{"compound": "N4NbTi4", "space_group": "I4/m", "method": "DFT (r2SCAN)", "magnetic moment [μB per formula unit]": 0.00}
{"compound": "Cs2HgBr2Cl2", "space_group": "I4/mmm", "method": "r2SCAN+rVV10", "total magnetic moment per formula unit [μB]": 0.00}
{"compound": "Ti2V5W5", "space_group": "P3m1", "method": "DFT (r2SCAN)", "magnetic moment [μB per formula unit]": 3.94}
{"compound": "F6NOSb", "space_group": "I2_13", "method": "r2SCAN+rVV10", "net magnetic moment [μB per formula unit]": 0.00}